Calculated properties

Compound, Space group, System, Functional, Result
WC-type ZrSe, P-6m2, -, r2SCAN, shortest Zr–Se bond length 2.75 Å
TiRuCoAl, Pmmm, -, LDA, formation enthalpy -0.72 eV/atom
NaCeBrCl4, "C2/m, #12", -, r²SCAN+rVV10, shortest Ce–Cl bond length 2.57 Å; shortest Na–Cl bond length 2.73 Å; shortest Ce–Br bond length 2.87 Å
tellurium-I, -, As_Te defect, HSE06, acceptor ionization energy (0/-1) 0.00 eV